- Ta2VMnCo2 (C2/m, monoclinic): PET-OMat-S (machine-learned potential) unit cell volume (12 atoms) 160.4 Å³
- ThW6Se6S2 (R-3, rhombohedral): r2SCAN+rVV10 unit cell volume (hexagonal axes, 45 atoms) 901.4 Å³
- LiZr3O (Pm-3m, cubic): r2SCAN unit cell volume 88.55 Å³, number of atoms in the cell 5, volume per atom 17.71 Å³
- MgB3C2N (C2/c, monoclinic): r2SCAN unit cell volume (Z = 4) 273.0 Å³
- Cs2PbBr4 (C2/m): PBEsol unit cell volume 539.7 Å³, number of atoms in the cell 14
- SrMgSF2 (P4mm, tetragonal): PET-MAD-S 1.6 (machine-learned potential) unit cell volume (Z = 1) 86.26 Å³
- Rb2AgTiF6 (Fm-3m, cubic): PBEsol unit cell volume 658.0 Å³, number of atoms in the cell 40, volume per atom 16.45 Å³
- CaAcAgTe3 (P21/m): r2SCAN+rVV10 unit cell volume 390.4 Å³, number of atoms in the cell 12
- Si2CN4 (Aea2, orthorhombic): PBEsol unit cell volume (Z = 4) 376.1 Å³
- Y2SiS (R-3m, rhombohedral): r2SCAN+rVV10 unit cell volume (hexagonal axes, Z = 3) 277.8 Å³
- TiVRuSn (F-43m, cubic): PBEsol unit cell volume 248.6 Å³, number of formula units Z 4
- VCuSi2 (Pmma, orthorhombic): r2SCAN unit cell volume (16 atoms) 200.6 Å³